BaCo2B2 in I4/mmm, B interstitial migration, path: the easiest that leads in all three directions
functional: r²SCAN on a learned potential's paths
migration barrier Em for 3D percolation: 0.96 eV